Formula & Space group & Method & Result \\
\hline
MoIr2 & Cmcm & r²SCAN & modulus of rigidity 205 GPa; Young's modulus 517 GPa \\
Ni3Sb & Pmmn & r²SCAN & modulus of rigidity 58 GPa; Young's modulus 158 GPa \\
Cu4O(SeO3)3 & P-1 & r²SCAN & modulus of rigidity 18.7 GPa; Young's modulus 47.9 GPa; Poisson's ratio σ 0.28; ρ 4.44 g/cm3; bulk modulus 33.5 GPa; A^U 1.4 \\
Zr2ZnIn3 & Cmmm & r²SCAN & modulus of rigidity 56 GPa; Young's modulus 141 GPa \\
AlSiAsSe & P3m1 & r2SCAN+rVV10 & modulus of rigidity 20.3 GPa; Young's modulus 50.6 GPa; Poisson's ratio σ 0.25; ρ 3.61 g/cm3; bulk modulus 24.3 GPa; A^U 6.6 \\
Sr7Re4O19 & C2/m & r²SCAN & modulus of rigidity 60.1 GPa; Young's modulus 154 GPa; Poisson's ratio σ 0.28; ρ 7.05 g/cm3; bulk modulus 116 GPa; A^U 0.23 \\
BiAsSe3 & P21/c & r2SCAN+D4 & modulus of rigidity 14 GPa; Young's modulus 34 GPa \\
NbCuGa2 & P4/mmm & r²SCAN & modulus of rigidity 85.3 GPa; Young's modulus 215 GPa; Poisson's ratio σ 0.26; ρ 8.38 g/cm3; bulk modulus 152 GPa; A^U 0.04 \\